DFT results

Within r2SCAN+rVV10, KCuTi2Se4 (space group R-3m) (remark: the magnetic order is undecided) is found to have a total magnetic moment of 0.00 μB per formula unit.

Na2LaBiTe4 (space group C2/m, monoclinic) was studied in HSE06+D3, where its total magnetic moment equals 0.00 μB per formula unit.

Within r2SCAN, RbZn4As3 (space group P4/mmm, tetragonal) is found to have a total magnetic moment of 0.00 μB per formula unit.

Within rev-vdW-DF2, FrRhF6 (space group R-3, rhombohedral) (remark: other calculations of this phase find no net moment) is found to have a total magnetic moment of 2.0 μB per formula unit.

Within HSE06, Sc2MnFeCGe2 (space group Cm, monoclinic) (remark: other calculations of this phase find no net moment) is found to have a total magnetic moment of 4.66 μB per formula unit.

Within r2SCAN, K2BaOsO4 (space group I-4m2) is found to have a total magnetic moment of 2.0 μB per formula unit.

Within r2SCAN, Sc12Fe6Ga (space group Im-3) is found to have a total magnetic moment of 8.32 μB per formula unit.

Within AM05, Pb3SnRu2O9 (space group P4/mmm, tetragonal) (remark: another spin order may be lower) is found to have a total magnetic moment of 3.30 μB per formula unit.